First-principles data

## Tl2O in R-3m, #166, 2D sheet, 1L
r²SCAN+D4 results
cleavage energy: 0.3 J m-2